## intermetallic MgVRh2 in Fm-3m
PBEsol+DMFT results
Sommerfeld constant: 18.600 mJ/(mol K²)

## ordered W2.5Mo0.5Al in P-4m2
PBEsol+DMFT results
Sommerfeld constant: 4.176 mJ/(mol K²)

## intermetallic Hf2IrCo3 in R-3m
PBEsol+DMFT results
Sommerfeld constant: 30.720 mJ/(mol K²)

## tantalum niobium sulfide (Ta2NbS6) in Cm
PBEsol+DMFT results
Sommerfeld constant: 19.314 mJ/(mol K²)

## intermetallic ZrCo2Ni4 in I4/mmm
PBEsol+DMFT results
Sommerfeld constant: 54.740 mJ/(mol K²)

## NbSeS in Pm
PBEsol+DMFT results
Sommerfeld constant: 5.070 mJ/(mol K²)

## intermetallic Sc3HfCo4 in Pmmm, +1.5% biaxial strain in the (001) plane, other dimensions held
PBEsol+DMFT results
Sommerfeld constant: 24.688 mJ/(mol K²)

## RhCoP in P4/nmm, (100) surface, 3.5 Å film
PBEsol+DMFT results
Sommerfeld constant: 14.445 mJ/(mol K²)

## zirconium tungsten cobalt silicide (ZrWCoSi2) in I-4m2, +3% biaxial strain in the (001) plane
PBEsol+DMFT results
Sommerfeld constant: 18.845 mJ/(mol K²)

## intermetallic Mn3Ni in Pm-3m
PBEsol+DMFT results
Sommerfeld constant: 25.152 mJ/(mol K²)

## AlNi2Ru4Ti2Si3 in I4mm
PBEsol+DMFT results
Sommerfeld constant: 11.15 mJ/(mol K²)

## GdCoAl5 in P4/mmm
PBEsol+DMFT results
Sommerfeld constant: 4.585 mJ/(mol K²)

## WMoRuPt in Pmmm
PBEsol+DMFT results
Sommerfeld constant: 6.112 mJ/(mol K²)

## intermetallic V6CoRh in Pm-3
PBEsol+DMFT results
Sommerfeld constant: 19.040 mJ/(mol K²)

## strontium chromium carbide (SrCr2C2) in I4/mmm
PBEsol+DMFT results
Sommerfeld constant: 20.695 mJ/(mol K²)

## Mg2NiGaO6 in R3, on the lattice of Mg2PtGaO6
PBEsol+DMFT results
Sommerfeld constant: 9.61 mJ/(mol K²)

## TiAg in Pm-3m, on the lattice of TiRu
PBEsol+DMFT results
Sommerfeld constant: 11.712 mJ/(mol K²)

## Sc3Zr2Co2 in C2/m, at 12 GPa
PBEsol+DMFT results
Sommerfeld constant: 20.454 mJ/(mol K²)

## VZrCN in I41md
PBEsol+DMFT results
Sommerfeld constant: 8.232 mJ/(mol K²)

## intermetallic Hf3Ru2Co in P4/mmm
PBEsol+DMFT results
Sommerfeld constant: 10.470 mJ/(mol K²)

## intermetallic TaPt2Ni in Pmmn
PBEsol+DMFT results
Sommerfeld constant: 5.508 mJ/(mol K²)

## TiIrZnGa in F-43m, (110) surface, 6.5 Å film
PBEsol+DMFT results
Sommerfeld constant: 7.312 mJ/(mol K²)

## intermetallic Ni5Sn in Cmmm
PBEsol+DMFT results
Sommerfeld constant: 28.860 mJ/(mol K²)

## intermetallic NiPtAl4 in P4/mmm
PBEsol+DMFT results
Sommerfeld constant: 5.784 mJ/(mol K²)